First-principles data

[r2SCAN] La2Cu4AuSi3 (P-4m2): mean Bader charge (La) = 1.56 e, mean Bader charge (Cu) = -0.29 e, mean Bader charge (Au) = -0.75 e, mean Bader charge (Si) = -0.41 e
[r2SCAN+U] K2CoNpO6 (I4/mmm): volume = 14.6 Å³ per atom
[r2SCAN] CdTeO2F2 (P2/c): net moment = 0.00 μB per atom
[r2SCAN + spin-orbit coupling] BaYAlTe4 (P21/m): r2SCAN gap with the coupling = 1.00 eV
[CAM-B3LYP] dimagnesium silicate (Mg2SiO4) (Fd-3m), +1% biaxial strain in the (110) plane: calculated band gap = 10.19 eV [measured: unstrained Mg2SiO4 (forsterite, Pnma): optical gap = 7.5 eV (single crystal, onset of absorption, possibly excitonic, band gap may be higher, optical transmission)]
[r2SCAN] Na3Ga(HPO4)(PO4)(OH) (C2/m): energy above hull = 0.0 meV/atom, cohesive energy = 4.70 eV/atom, density = 3.00 g/cm³
[r2SCAN] strontium chromate(VI) (SrCrO4) (I4_1/a): energy above hull = 14 meV/atom, cohesive energy = 5.31 eV/atom, density = 4.08 g/cm³ [measured: SrCrO4 (monoclinic, P21/c): density = 3.895 g/cm³ (288 K)]
[r2SCAN] La3Rh2Ge4 (C2/m): field gradient Vzz (Rh) = 5.18 ×10²¹ V/m², field gradient's asymmetry (Rh) = 0.67
[SevenNet-0 (machine-learned potential)] Zr3Ti2NbN6 (C2/m): shear modulus (Hill average) = 101.5 GPa, Young's modulus (Hill average) = 271.1 GPa, highest zone-centre vibration of the computed cell = 502.8 cm⁻¹, energy of mixing from ZrNbN2 and ZrTiN2 in the P4/mmm structure = -14.44 meV/atom, Poisson's ratio (Hill average) = 0.336, longitudinal speed of sound in a polycrystal = 7.843 km/s
[SCAN] TaAs2PO10 (Fmmm), at 8 GPa: calculated smallest direct gap = 1.780 eV
[r2SCAN shifted to the HSE06 gap] MgGaAlS4 (I-4): refractive index at 589 nm (across c) = 2.22, refractive index at 589 nm (along c) = 2.23
[r2SCAN+rVV10] CsEuZnS3 (Cmcm): calculated band gap = 0.00 eV